DFT results

We ran r2SCAN+rVV10 on C₁₆H₂₃N₃O₅ (P1, no. 1) and found that its shortest H–O bond length is 0.98 angstrom, its shortest H–N bond length is 1.01 angstrom, its shortest C–H bond length is 1.08 angstrom, its shortest C–O bond length is 1.22 angstrom, its shortest C–N bond length is 1.29 angstrom and its shortest C–C bond length is 1.38 angstrom. When TlPu3F10 (C2/m) is calculated with r²SCAN, the shortest Pu–F bond length is 2.28 angstrom and the shortest Tl–F bond length is 2.83 angstrom. When Y₂NiGa₃ (Cm, no. 8) is calculated with r²SCAN, the shortest Ni–Ga bond length is 2.45 angstrom, the shortest Ga–Ga bond length is 2.59 angstrom and the shortest Y–Ga bond length is 2.96 angstrom. We ran r²SCAN on CuScSn₂S₅ (Cmc2₁, no. 36) and found that its shortest Cu–S bond length is 2.25 angstrom, its shortest Sn–S bond length is 2.46 angstrom and its shortest Sc–S bond length is 2.51 angstrom.